DFT results

crystal & space group & system & functional & remark & result \\
\hline
GeCN$_{3}$H$_{6}$I$_{3}$ & P2$_{1}$/c, #14 & - & DD-r²SCANH with spin-orbit coupling & - & calculated band gap 3.99 eV \\
Zn$_{2}$TiMoN$_{4}$ & P6$_{3}$/mmc, #194 & - & r2SCAN & - & energy of formation -0.58 eV per atom \\
Zn3(AsO4)2 & C2/c & - & r2SCAN & - & mean electron mass 0.37 electron masses \\
AgNaIn$_{2}$Te$_{4}$ & I$\bar{4}$, #82 & - & AM05 & doubtful: it includes the strain energy of another functional's geometry & energy of formation -0.38 eV per atom \\
La$_{6}$Mg$_{4}$Pd$_{13}$ & Im$\bar{3}$m, #229 & - & r2SCAN & - & unscreened plasma energy of free electrons 2.70 eV; lowest plasmon 10.18 eV; sunlight absorbed by an opaque piece 46 %; daylight through a 10 nm film 27 %; mean interband ε2 from 800 to 2500 nm 33 \\
α-PbO2-type GeO$_{2}$ & Pbcn, #60 & Cl$_\text{O}$ center & r²SCAN with HSE06 band edges & further charges may be stable & transition level above valence band (+1/0) 3.96 eV; transition level below conduction band (+1/0) 0.02 eV \\
Ta$_{3}$Se$_{4}$ & P6$_{3}$/m, #176 & - & r2SCAN & - & states at the Fermi level per eV per atom of its element (Ta 5d) 0.75; states at the Fermi level per eV per atom of its element (Se 4p) 0.15 \\
amorphous GaNdO3 on Si & - & - & r²SCAN with hybrid band edges & a learned potential made the glass; this method failed its lab check; 4f levels left out & electron barrier 1.195 eV; hole barrier 2.85 eV \\
V$_{5}$W$_{3}$ & Cmmm, #65 & (110) face, outermost layer 2 V, subsurface VW & r2SCAN & - & work function 3.71 eV \\
Sr$_{4}$Hf$_{3}$O$_{10}$ & I4/mmm, #139 & - & r2SCAN & - & energy above hull 30 meV/atom; cohesive energy 6.76 eV/atom; density 7.05 g/cm³; formation energy with spin-orbit coupling -3.541 eV/atom \\
LaIr$_{3}$Ga$_{2}$ & P6/mmm, #191 & - & r2SCAN & - & quadrupole coupling size (Ga) 34.1 MHz; highest NQR line (Ga) 17.0 MHz \\
NbPd$_{3}$Al$_{2}$ & P4/mmm, #123 & - & r2SCAN & metallic, and in good metals electrons carry most of the heat & bulk over shear modulus 2.85; longitudinal sound speed 5.57 km/s; transverse sound speed 2.72 km/s; mean sound speed 3.06 km/s; Debye temperature 371 K; minimum lattice thermal conductivity 1.0 W/(m K) \\
film of I4$_{1}$/amd tin(110) on R$\bar{3}$m Sr$_{3}$P$_{2}$O$_{8}$(01$\bar{1}$5) & - & - & r²SCAN+rVV10 & - & shortest distance across 2.27 Å; interface dipole 0.75 eV \\
TaPdGe$_{2}$ & P4/nmm, #129 & - & r2SCAN & - & density 11.21 g/cm³; mean distance to the nearest neighbour 2.634 Å; lattice constant a 3.761 Å; lattice constant c 9.065 Å; mean distance from the Pd site to its 8 nearest neighbours 2.611 Å \\
TiIrP & Pnma, #62 & - & r2SCAN & - & states at the Fermi level per eV per atom of its element (Ti 3d) 0.34; states at the Fermi level per eV per atom of its element (Ir 5d) 0.18; states at the Fermi level per eV per atom of its element (P 3p) 0.041 \\
ordered Ba$_{0.5}$Sr$_{0.5}$CuSn$_{2}$ & Amm2, #38 & Sn-119 Mossbauer data & r2SCAN & - & mean isomer shift against CaSnO3 or SnO2 2.03 mm/s \\
Sc$_{3}$Rh$_{2}$Ga$_{4}$ & C2/m, #12 & - & r2SCAN & - & field gradient Vzz (Rh) 11.1 ×10²¹ V/m²; field gradient's asymmetry (Rh) 0.21 \\
Lu3CmS6 & P21/m & - & r2SCAN & - & mean Bader charge (Lu) 2.00 e; mean Bader charge (Cm) 1.88 e; mean Bader charge (S) -1.31 e \\
2H-AgCoO$_{2}$ & P6$_{3}$/mmc, #194 & - & HSE06 & - & calculated band gap 2.75 eV \\
MgIr7 & Fm-3m & - & r2SCAN & - & bulk modulus 323 GPa \\
C6H6Cl2HgN2O & P-1 & - & r²SCAN+rVV10 & - & field gradient Vzz (O) 20.0 ×10²¹ V/m²; field gradient's asymmetry (O) 0.69; quadrupole coupling size (O) 12.4 MHz; highest NQR line (O) 3.45 MHz \\
fcc Y & Fm$\bar{3}$m, #225 & - & r2SCAN & - & permittivity at 633 nm (ε1) -4.0; permittivity at 633 nm (ε2) 17 \\
Fe$_{2}$CoPdNi$_{4}$ & P4/mmm, #123 & 1 + 1 superlattice & HSE06 & doubtful: it includes the strain energy of another functional's geometry & energy of formation -0.22 eV per atom \\
Cs2SrVCl6 & Fm-3m & - & r²SCAN+U+rVV10 & - & mean electron mass 2.00 electron masses \\